r2SCAN with HSE06 band edges predicts that an O_{i} center in HfMg2O4 (space group C2/m) (remark: further charges may be stable) has a transition level above valence band (+1/0) of 1.09 eV and a transition level below conduction band (+1/0) of 4.39 eV.
r2SCAN+rVV10 predicts that a cubic YPt2(100)/cubic Ni(100) stack has a work of separation of 3.63 J/m², a shortest distance across of 2.48 Å and a contact potential of -0.625 eV.
DFT-r2SCAN gives RhBaAsO6 (space group P312) a distance to the next valence band of its spin of 0.30 eV.
DFT-HSE06 predicts that IrFeCl6 (space group P-31c) has a calculated band gap of 1.97 eV.
r2SCAN+U predicts that FeSrO3 (space group C222_1) has an electron density of states mass of 1.6 m_e, an effective density of conduction states at 300 K of 5e+19 per cm³, a distance to the next conduction band of its spin of 1.24 eV, a hole mass of 2.1 m_e, a hole density of states mass of 3.1 m_e and an effective density of valence states at 300 K of 1.4e+20 per cm³.
r2SCAN+rVV10 predicts that the (0 0 1) surface of TiN4O12 (space group P2_1/c) has a surface energy of 0.13 J/m2.
HSEsol gives Heusler Co2TiAl (space group Fm-3m) (remark: in its own antiferromagnetic order) a magnetic moment of 0.00 μB/atom. As measured, it has a saturation moment per atom of 0.175 μB (L2_1).
r2SCAN+rVV10 predicts that Cs2PtBr2Cl2 (space group Pmm2) has a calculated least direct gap of 2.12 eV and a calculated band gap with spin-orbit coupling of 1.81 eV.
DFT-r2SCAN predicts that YNiGa3Ge (space group I4mm) has a colour CIELAB (L*) of 82, a colour CIELAB (a*) of -2, a colour CIELAB (b*) of 3 and a colour CIELAB (C*) of 4.
DFT-r2SCAN gives CePbBa2O6 (space group R-3) an energy above hull of 0.0 meV/atom, a cohesive energy of 5.49 eV/atom, a density of 7.25 g/cm³ and a formation energy with spin-orbit coupling of -2.674 eV/atom.
r2SCAN+rVV10 with HSE06 band edges gives orthorhombic Sc2S3(001) covered by tetragonal FePt(100) (remark: this method failed a lab check: a barrier's change between two metals on one substrate) an electron barrier of 0.253 eV and a hole barrier of 1.68 eV.
PET-OMat-S (machine-learned potential) predicts that InLi3 (space group I4/mmm) (constrained to the Pd3In lattice) has an elastic constant C11 of 21.93 GPa, an elastic constant C12 of 33.40 GPa, an elastic constant C13 of 41.17 GPa, an elastic constant C33 of 17.87 GPa and an elastic constant C44 of 35.87 GPa.